RbSc2F7 [P4/mmm] by r²SCAN -> unit cell volume (Z = 1) 173.2 Å³